Simulation summary

Sc$_2$Ge$_5$ (No. 59) was studied in r²SCAN, where its 400–700 nm absorption cross section per volume of a sphere in water in the small-particle limit equals 14 μm²/μm³ and its 700–1350 nm absorption cross section per volume of a sphere in water in the small-particle limit equals 3.7 μm²/μm³.

CaSiTeO$_6$ (No. 149) was studied in HSE06, where its calculated VBM–CBM gap equals 5.47 eV.

Within LDA, neutral v$_{Ir}$ (next to 8 Al and 2 Cu) in Ir$_2$PtCuAl$_8$ (No. 89) (24 atoms/cell) is found to have a N(E) within ~0.4 eV of E$_F$ of 0.405 states/eV per atom.

GaI3 (P21/c) was studied in r2SCAN+rVV10, where its isochoric specific heat capacity (298 K) equals 0.215 J/g·K.